First-principles data

[r²SCAN+SOC] PtSnTe (Pca21) (remark: The undoped crystal's own electrons and holes change the coefficient by 10 μV/K or more up to 10¹⁹ per cm³ at 300 K, up to 10²⁰ at 600 K and up to 10²⁰ at 900 K, and the second set's often at heavier doping and lower temperature too. Those values hang on the gap, and on giving electrons and holes the same relaxation time. r2SCAN usually makes a gap too narrow. HSE06 gives these bands a gap of 0.17 eV): σa/τ (undoped, 300 K) = 0.89 ×10¹⁸ per Ω m s, σa/τ (undoped, 600 K) = 4.2 ×10¹⁸ per Ω m s, σa/τ (undoped, 900 K) = 9.4 ×10¹⁸ per Ω m s, intrinsic electrical conductivity in the b direction divided by the relaxation time at 300 K = 0.75 ×10¹⁸ per Ω m s, intrinsic electrical conductivity in the b direction divided by the relaxation time at 600 K = 3.5 ×10¹⁸ per Ω m s, intrinsic electrical conductivity in the b direction divided by the relaxation time at 900 K = 8.2 ×10¹⁸ per Ω m s
[r²SCAN+SOC] Cd₂TeS (R3m, No. 160) (remark: The undoped crystal's own electrons and holes change the coefficient by 10 μV/K or more up to 10¹⁹ per cm³ at 600 K and up to 10¹⁹ at 900 K, and the second set's often at heavier doping and lower temperature too. Those values, of which some even have their sign reversed, hang on the gap, and on giving electrons and holes the same relaxation time. r2SCAN usually makes a gap too narrow. HSE06 gives these bands a gap of 0.59 eV): σa/τ (undoped, 300 K) = 0.016 ×10¹⁸ per Ω m s, σa/τ (undoped, 600 K) = 0.33 ×10¹⁸ per Ω m s, σa/τ (undoped, 900 K) = 1.1 ×10¹⁸ per Ω m s, σcc/τ at zero doping and T = 300 K = 0.0088 ×10¹⁸ per Ω m s, σcc/τ at zero doping and T = 600 K = 0.21 ×10¹⁸ per Ω m s, σcc/τ at zero doping and T = 900 K = 0.74 ×10¹⁸ per Ω m s
[HSE06+SOC] SrLaCuTe2S (Cmcm): σa/τ (undoped, 600 K) = 0.00018 ×10¹⁸ per Ω m s, σa/τ (undoped, 900 K) = 0.011 ×10¹⁸ per Ω m s, intrinsic electrical conductivity in the b direction divided by the relaxation time at 600 K = 9e-05 ×10¹⁸ per Ω m s, intrinsic electrical conductivity in the b direction divided by the relaxation time at 900 K = 0.0055 ×10¹⁸ per Ω m s, σcc/τ at zero doping and T = 600 K = 5e-05 ×10¹⁸ per Ω m s, σcc/τ at zero doping and T = 900 K = 0.0028 ×10¹⁸ per Ω m s
[HSE06+SOC] InSiP₃ (Pnma, No. 62): σcc/τ at zero doping and T = 300 K = 0.00013 ×10¹⁸ per Ω m s, σcc/τ at zero doping and T = 600 K = 0.051 ×10¹⁸ per Ω m s, σcc/τ at zero doping and T = 900 K = 0.50 ×10¹⁸ per Ω m s
[r²SCAN+SOC] Mg₂Si₂As₃P (C2, No. 5): undoped electrical conductivity over relaxation time along the best-conducting direction at 900 K = 0.00046 ×10¹⁸ per Ω m s, second-largest eigenvalue of the σ/τ tensor at zero doping and 900 K = 0.00044 ×10¹⁸ per Ω m s, σ3/τ (undoped, 900 K) = 0.00043 ×10¹⁸ per Ω m s
[HSE06+SOC] SrWON₂ (P1, No. 1): undoped electrical conductivity over relaxation time along the best-conducting direction at 900 K = 0.0031 ×10¹⁸ per Ω m s, second-largest eigenvalue of the σ/τ tensor at zero doping and 900 K = 0.0021 ×10¹⁸ per Ω m s, σ3/τ (undoped, 900 K) = 0.0010 ×10¹⁸ per Ω m s
[r²SCAN+SOC] Y₃In₃TiS₈ (R3̄m, No. 166) (remark: The undoped crystal's own electrons and holes change the coefficient by 10 μV/K or more up to 10¹⁹ per cm³ at 300 K, up to 10¹⁹ at 600 K and up to 10²⁰ at 900 K, and the second set's often at heavier doping and lower temperature too. Those values hang on the gap, and on giving electrons and holes the same relaxation time. r2SCAN usually makes a gap too narrow. HSE06 gives these bands a gap of 0.30 eV): undoped electrical conductivity over relaxation time at 300 K = 1.3 ×10¹⁸ per Ω m s, undoped electrical conductivity over relaxation time at 600 K = 3.3 ×10¹⁸ per Ω m s, undoped electrical conductivity over relaxation time at 900 K = 6.1 ×10¹⁸ per Ω m s
[HSE06+SOC] BaAl₂As₂ (P2₁/c, No. 14): undoped electrical conductivity over relaxation time along the best-conducting direction at 900 K = 0.0012 ×10¹⁸ per Ω m s, second-largest eigenvalue of the σ/τ tensor at zero doping and 900 K = 0.00087 ×10¹⁸ per Ω m s, σ3/τ (undoped, 900 K) = 0.00061 ×10¹⁸ per Ω m s
[r²SCAN+SOC] CsCl-type IrGa (Pm3̄m, No. 221) (remark: The undoped crystal's own electrons and holes change the coefficient by 10 μV/K or more up to 10²¹ per cm³ at 300 K, up to 10²¹ at 600 K and up to 10²¹ at 900 K, and the second set's often at heavier doping and lower temperature too. Those values, of which some even have their sign reversed, hang on the overlap, and on giving electrons and holes the same relaxation time): undoped electrical conductivity over relaxation time at 300 K = 470 ×10¹⁸ per Ω m s, undoped electrical conductivity over relaxation time at 600 K = 470 ×10¹⁸ per Ω m s, undoped electrical conductivity over relaxation time at 900 K = 470 ×10¹⁸ per Ω m s
[r²SCAN+SOC] half-Heusler YNiBi (F-43m) (remark: The undoped crystal's own electrons and holes change the coefficient by 10 μV/K or more up to 10¹⁸ per cm³ at 300 K, up to 10¹⁹ at 600 K and up to 10²⁰ at 900 K, and the second set's often at heavier doping and lower temperature too. Those values, of which some even have their sign reversed, hang on the gap, and on giving electrons and holes the same relaxation time. HSE06 gives these bands a gap of 0.17 eV): undoped electrical conductivity over relaxation time at 300 K = 0.064 ×10¹⁸ per Ω m s, undoped electrical conductivity over relaxation time at 600 K = 1.3 ×10¹⁸ per Ω m s, undoped electrical conductivity over relaxation time at 900 K = 4.4 ×10¹⁸ per Ω m s
[r²SCAN+SOC] vacancy-ordered double perovskite Rb2SnBr6 (Fm-3m): undoped electrical conductivity over relaxation time at 900 K = 0.00081 ×10¹⁸ per Ω m s
[HSE06+SOC] Ge-III: σa/τ (undoped, 600 K) = 0.0017 ×10¹⁸ per Ω m s, σa/τ (undoped, 900 K) = 0.063 ×10¹⁸ per Ω m s, σcc/τ at zero doping and T = 600 K = 0.0011 ×10¹⁸ per Ω m s, σcc/τ at zero doping and T = 900 K = 0.045 ×10¹⁸ per Ω m s
[HSE06+SOC] antiperovskite Y₃AlC: undoped electrical conductivity over relaxation time at 300 K = 16 ×10¹⁸ per Ω m s, undoped electrical conductivity over relaxation time at 600 K = 19 ×10¹⁸ per Ω m s, undoped electrical conductivity over relaxation time at 900 K = 23 ×10¹⁸ per Ω m s
[r²SCAN+SOC] SrCaZnSbP (Cmc2₁, No. 36) (remark: The undoped crystal's own electrons and holes change the coefficient by 10 μV/K or more up to 10¹⁸ per cm³ at 600 K and up to 10¹⁹ at 900 K, and the second set's often at heavier doping and lower temperature too. Those values hang on the gap, and on giving electrons and holes the same relaxation time. r2SCAN usually makes a gap too narrow. HSE06 gives these bands a gap of 0.61 eV): undoped electrical conductivity over relaxation time at 300 K = 0.0031 ×10¹⁸ per Ω m s, undoped electrical conductivity over relaxation time at 600 K = 0.19 ×10¹⁸ per Ω m s, undoped electrical conductivity over relaxation time at 900 K = 0.91 ×10¹⁸ per Ω m s
[HSE06+SOC] Ba₂Sr₂As₂O (I4/mmm, No. 139): undoped electrical conductivity over relaxation time at 600 K = 9.7e-05 ×10¹⁸ per Ω m s, undoped electrical conductivity over relaxation time at 900 K = 0.0056 ×10¹⁸ per Ω m s
[HSE06+SOC] BaAgBiSe3 (P21/m): undoped electrical conductivity over relaxation time along the best-conducting direction at 600 K = 0.0014 ×10¹⁸ per Ω m s, undoped electrical conductivity over relaxation time along the best-conducting direction at 900 K = 0.054 ×10¹⁸ per Ω m s, second-largest eigenvalue of the σ/τ tensor at zero doping and 600 K = 0.00039 ×10¹⁸ per Ω m s, second-largest eigenvalue of the σ/τ tensor at zero doping and 900 K = 0.014 ×10¹⁸ per Ω m s, σ3/τ (undoped, 600 K) = 2.2e-05 ×10¹⁸ per Ω m s, σ3/τ (undoped, 900 K) = 0.00094 ×10¹⁸ per Ω m s